Simulation summary

Mo₂S₃Se (P3m1, no. 156) by PBE+D3(BJ) => cell volume (6 atoms) 106.9 Å³